{"formula": "Sr2NF", "sg": "Fd-3m", "case": "electrons", "xc": "r²SCAN + SOC", "Seebeck coefficient α for a doping density of 1e+18/cm³ at 300 K [μV K⁻¹]": -377, "Seebeck coefficient α for a doping density of 1e+19/cm³ at 300 K [μV K⁻¹]": -189, "Seebeck coefficient α for a doping density of 1e+20/cm³ at 300 K [μV K⁻¹]": -58}
{"formula": "trigonal Rb2CsCl3", "sg": "P-3m1", "xc": "r²SCAN+rVV10", "electric field gradient (EFG) Vzz at cesium nuclei [×10²¹ V/m²]": -3.87, "η of the EFG at Cs": 0.00, "size of the Cs NMR quadrupolar coupling CQ [MHz]": 0.321, "frequency of the uppermost Cs NQR line [MHz]": 0.069, "electric field gradient (EFG) Vzz at rubidium nuclei [×10²¹ V/m²]": 0.73, "η of the EFG at Rb": 0.00}